{"compound": "monoclinic CoZn2Sb2O8", "space_group": "No. 15", "method": "PBE+U", "unit-cell volume [Å³]": 608.4, "number of formula units Z": 4}
{"compound": "orthorhombic BaMo2F8", "space_group": "No. 71", "method": "DFT (PBEsol)", "remark": "not the ground state", "volume of the conventional unit cell (22 atoms) [Å³]": 319.9}
{"compound": "Nb8Ni3Pt", "space_group": "I4mm", "method": "MACE-MPA-0 (machine-learned potential)", "unit cell volume (Z = 2) [Å³]": 388.6}
{"compound": "trigonal Nb3Si5C8", "space_group": "No. 156", "method": "DFT (r2SCAN)", "volume of the conventional unit cell [Å³]": 189.4, "number of formula units Z": 1}
{"compound": "orthorhombic NbCrN2", "space_group": "No. 25", "method": "DFT (PBE)", "unit cell volume (4 atoms) [Å³]": 38.46, "volume per atom [Å³]": 9.614}
{"compound": "monoclinic Mn3Al2O6", "space_group": "No. 8", "method": "PBE+U", "volume of the conventional unit cell (22 atoms) [Å³]": 253.9, "volume per atom [Å³]": 11.54}
{"compound": "monoclinic K3Cr2O4F4", "space_group": "No. 5", "method": "r2SCAN+U", "volume of the unit cell (26 atoms) [Å³]": 473.7}
{"compound": "Mg2Pd2Ga3", "space_group": "C2/m", "method": "DFT (r2SCAN)", "cell volume V [Å³]": 237.4, "number of atoms in the cell": 14}
{"compound": "CaLaAuSSe2", "space_group": "Cmcm", "method": "WC", "cell volume (24 atoms) [Å³]": 573.5, "volume per atom [Å³]": 23.90}
{"compound": "antiperovskite Sc3BIn", "space_group": "Pm-3m", "method": "PET-OMat-S (machine-learned potential)", "volume of the conventional unit cell (5 atoms) [Å³]": 103.2}
{"compound": "pyrochlore AgSbO3", "method": "DFT (LDA)", "cell volume [Å³]": 1054, "number of formula units Z": 16, "volume per atom [Å³]": 13.18}
{"compound": "hetaerolite (ZnMn2O4)", "method": "BLYP", "unit cell volume (Z = 4) [Å³]": 321.7, "volume per atom [Å³]": 11.49}
{"compound": "β-quartz SiO2", "method": "SevenNet-l3i5+D3(BJ) (machine-learned potential)", "conventional cell volume (Z = 3) [Å³]": 124.6}
{"compound": "MgMn6Ge6", "space_group": "P6/mmm", "method": "DFT (r2SCAN)", "unit-cell volume [Å³]": 186.0, "number of formula units Z": 1, "volume per atom [Å³]": 14.31}
{"compound": "trigonal CuScSe2", "space_group": "No. 156", "method": "DFT (r2SCAN)", "conventional cell volume (Z = 1) [Å³]": 83.56}
{"compound": "cubic Ir7Ga", "space_group": "No. 225", "method": "DFT (r2SCAN)", "cell volume V [Å³]": 456.2, "number of formula units Z": 4, "volume per atom [Å³]": 14.25}